Within r²SCAN, YMg2Si2 (space group I4/mmm) is found to have a ħω_p of 4.83 eV, an RMS Fermi velocity of 6.88 ×10⁵ m/s, a bulk resistivity × electron mean free path of 15.4 ×10⁻¹⁶ Ω m², a minimum unscreened plasma frequency of 4.15 eV, a maximum plasma frequency of 5.97 eV and a resistivity–mean free path product along the best axis of 10.6 ×10⁻¹⁶ Ω m².

Within r²SCAN, double perovskite Ba2CdWO6 is found to have an electron DOS effective mass of 4.0 mₑ, a conduction-band effective DOS at 300 K of 2e+20 cm^-3, an energy difference between the first and second conduction bands of 0.59 eV, a hole effective mass m_h* of 0.83 mₑ, a density of states effective mass of holes of 9.2 mₑ and an effective density of states for holes at T = 300 K of 7e+20 cm^-3.

Au6In (space group C2/m) was studied in GGA-PBEsol, where its cell volume per atom equals 17.5 Å³/atom.

MnWO3Cl2 (space group Cmcm) was studied in r2SCAN+U, where its formation energy relative to the convex hull equals 69 meV per atom and its calculated density equals 4.69 g/cc.

AgCd2GaO4 (space group I-42m) was studied in r²SCAN, where its mean vibrational frequency equals 276 cm^-1, its Debye temperature from the mean phonon frequency equals 530 K, its widest phononic band gap equals 77 cm^-1, its zero-point energy correction equals 51.4 meV per atom and its heat capacity per unit mass at constant volume and 298 K equals 0.354 kJ/(kg K).

Mn2CuAl3 (space group P4/mmm) was studied in r²SCAN, where its EFG V_zz (Mn) equals 4.71 ×10²¹ V/m², its asymmetry parameter of the electric field gradient at Mn equals 0.00, its Mn quadrupolar coupling magnitude equals 37.6 MHz, its highest Mn NQR frequency equals 11.3 MHz, its EFG V_zz (Cu) equals 0.97 ×10²¹ V/m² and its asymmetry parameter of the electric field gradient at Cu equals 0.00.

Within r2SCAN+rVV10, amorphous Ta58Nb42 oxide (remark: a learned potential made the glass) is found to have a mass density (ρ) of 5.801 g/cc, a Young modulus of 73.649 GPa, an average cation CN of 5.482, an avg. bond length of 1.947 Å and a ΔE_form of -2.935 eV/atom.

Within r2SCAN+rVV10, Cs2VSeS2 (space group C2/m) is found to have an electron DOS effective mass of 3.9 mₑ, a conduction-band effective DOS at 300 K of 1.9e+20 cm^-3, an energy difference between the first and second conduction bands of 0.42 eV, a hole effective mass m_h* of 5.4 mₑ, a density of states effective mass of holes of 8.4 mₑ and an effective density of states for holes at T = 300 K of 6.1e+20 cm^-3.

Within HSE12s, a (001) slab of ScPdIn2 (space group Cmcm) (7.3 Å slab) is found to have a D(E) averaged from about 0.2 eV below to about 0.2 eV above E_F of 0.495 states/eV per atom.

CuCd2GaTe4 (space group I-42m) was studied in r2SCAN+rVV10, where its a-axis thermal pressure coefficient at 300 K equals 1.1 MPa/K, its compressive thermal stress along b per unit temperature rise in a fixed cell at 300 K equals 1.1 MPa/K and its thermal pressure coefficient along the c axis at 300 K equals 1.1 MPa/K.

Within r²SCAN, a (111) slab of Ni6Zn2N (space group Fm-3m) (12.5 Å slab) is found to have a mean nearest-neighbour (NN) spacing of 2.000 Å, an extent of the slab's atomic coordinates along the surface normal of 10.79 Å and a separation of the closest pair of atoms of 1.818 Å.

SrPt4O8 (space group R-3m) was studied in HSE, where its formation energy per atom equals -0.66 eV/atom.

Within r2SCAN+D3(BJ), an ultrathin sheet of tolbachite (copper dichloride) (3 monolayers) is found to have a cleaving energy of 0.23 J m⁻².

Within r2SCAN shifted to the HSE06 gap, PdInF6 (space group P-1) is found to have a n (λ = 589 nm, E at 58° to b) of 1.69, a RI at 589 nm (vibration direction 33° from a) of 1.75 and a refractive index at 589 nm at 43° to the c axis of 1.79.

Within r²SCAN, Pd4Au4Sn (space group I4/mmm) is found to have a density of states at the Fermi energy including spin-orbit interaction of 0.38 per eV per atom.

Within r²SCAN, YPd4In2Ga (space group R-3m) is found to have a per-atom electron population of the occupied Y(4d) states of 2.0, a band center ε_4d − E_F of occupied Y states of -2.97 eV, a per-atom electron population of the occupied Pd(4d) states of 9.3, a band center ε_4d − E_F of occupied Pd states of -3.42 eV, a per-atom electron population of the occupied In(5s) states of 1.1 and a band center ε_5s − E_F of occupied In states of -6.36 eV.

Within HSEsol, infinite-layer LaNiO2 (biaxially strained by -0.8% in the (001) plane) (remark: doubtful) is found to have a strain energy E_s of 1.631 meV per atom and a mean in-plane stress (negative in compression) of -2.841 GPa.

Na3Tl3CdCl8 (space group R-3m) was studied in r2SCAN+rVV10, where its cell volume per atom equals 27.5 Å³/atom.

Sc6GaP2Se3 (space group C2/m) was studied in r²SCAN, where its EFG V_zz (Ga) equals 6.18 ×10²¹ V/m², its asymmetry parameter of the electric field gradient at Ga equals 0.35, its Ga quadrupolar coupling magnitude equals 25.6 MHz, its highest Ga NQR frequency equals 13.0 MHz, its EFG V_zz (P) equals 0.20 ×10²¹ V/m² and its asymmetry parameter of the electric field gradient at P equals 0.61.

Within r2SCAN+rVV10, AsTe2 (space group P21) is found to have a per-atom electron population of the occupied As(4s) states of 1.9, a centre of gravity of the occupied As 4s states with respect to the top of the valence band of -10.62 eV, a per-atom electron population of the occupied As(4p) states of 3.1, a centre of gravity of the occupied As 4p states with respect to the top of the valence band of -3.62 eV, a per-atom electron population of the occupied Te(5s) states of 1.9 and a centre of gravity of the occupied Te 5s states with respect to the top of the valence band of -10.89 eV.

Within r2SCAN+rVV10, C14H12CuN2O8S2 (space group P-1) is found to have a second-order elastic constant C45 of 1.6 GPa, a second-order elastic constant C46 of -5.7 GPa and a second-order elastic constant C56 of -3.6 GPa.

Electrons in CaCdGe (space group P-62m) was studied in r2SCAN + SOC (remark: The undoped crystal's own electrons and holes change the coefficient by 10 μV/K or more up to 10²⁰ per cm³ at 300 K, up to 10²⁰ at 600 K and up to 10²⁰ at 900 K, and the second set's often at heavier doping and lower temperature too. Those values hang on the overlap, and on giving electrons and holes the same relaxation time. r2SCAN can close a real gap. HSE06 gives these bands no gap), where its thermopower S with 1e+18 carriers/cm³ at 300 K equals -22 μV K⁻¹, its thermopower S with 1e+19 carriers/cm³ at 300 K equals -25 μV K⁻¹, its thermopower S with 1e+20 carriers/cm³ at 300 K equals -64 μV K⁻¹ and its thermopower S with 1e+21 carriers/cm³ at 300 K equals -50 μV K⁻¹.

Within GGA-PBEsol, neutral antisite Ag on the Pd sublattice in PdAg3 (space group Pmmn) (periodic cell with 32 atoms) is found to have a D(E) averaged from about 0.4 eV below to about 0.4 eV above E_F of 0.280 states/eV per atom.

Within r²SCAN, neutral antisite Au on the Pd sublattice (4-fold site) in Ba2Pd3AuSn4 (space group P-4m2) (periodic cell with 30 atoms) is found to have a mean outward relaxation of the nearest neighbours around the defect of 0.066 Å and a largest atomic shift in the host crystal of 0.069 Å.

Within r2SCAN+U, PbMoP2O8 (space group C2/c) is found to have a per-atom electron population of the occupied Pb(6s) states of 1.9, a centre of gravity of the occupied Pb 6s states with respect to the top of the valence band of -5.80 eV, a per-atom electron population of the occupied Pb(6p) states of 0.8, a centre of gravity of the occupied Pb 6p states with respect to the top of the valence band of -4.22 eV, a per-atom electron population of the occupied Mo(4d) states of 3.7 and a centre of gravity of the occupied Mo 4d states with respect to the top of the valence band of -3.84 eV.

CdSb4Se7 (space group P-3m1) was studied in r2SCAN+rVV10, where its per-atom electron population of the occupied Cd(4d) states equals 10, its centre of gravity of the occupied Cd 4d states with respect to the top of the valence band equals -8.79 eV, its per-atom electron population of the occupied Sb(5s) states equals 1.9, its centre of gravity of the occupied Sb 5s states with respect to the top of the valence band equals -8.71 eV, its per-atom electron population of the occupied Sb(5p) states equals 2.5 and its per-atom electron population of the occupied Se(4p) states equals 4.5.

Within r²SCAN, Si4C4HCl (space group P3m1) is found to have a calculated density of 2.86 g/cc, an energy above the convex hull of competing phases of 52 meV per atom and an E_coh of 5.67 eV/atom.

Within r²SCAN, ZnPtF6 (space group R-3) (300 K) is found to have a phonon frequency at which cumulative κ_lat reaches 50% of the total of 58 cm^-1 and a phonon frequency at which cumulative κ_lat reaches 90% of the total of 130 cm^-1.

a SrN6 (001)/Mg2SiO4 (101) heterostructure was studied in r2SCAN+rVV10 with HSE06 band edges, where its valence band lineup (SrN6 measured from Mg2SiO4) equals 0.237 eV and its conduction band lineup (SrN6 measured from Mg2SiO4) equals -1.63 eV.

amorphous B32Ge23Zr23Si22 oxide was studied in r2SCAN+rVV10 (remark: a learned potential made the glass), where its mass density (ρ) equals 3.311 g/cc, its Young modulus equals 55.509 GPa, its average cation CN equals 4.124, its avg. bond length equals 1.739 Å and its ΔE_form equals -2.673 eV/atom.

Within G0W0@r2SCAN, CuGa (space group P-6m2) is found to have an excited-electron lifetime at 2 eV from one-shot GW of 15.6 fs, a λ_IMFP of electrons at an energy of 2 eV (G0W0) of 22.7 nm, a λ_IMFP of electrons at an energy of 5 eV (G0W0) of 5.7 nm, a hot-hole lifetime at 2 eV (G0W0) of 18.7 fs and an inelastic mean free path (IMFP) of 2 eV holes from G₀W₀ of 14.0 nm.

Within r²SCAN, In3PAs2 (space group Cmc21) is found to have a m_e* of 0.03 mₑ.